Ta7BiO19 [P-6c2, #188] | hybrid DFT (HSE06) | calculated band gap: 4.5 eV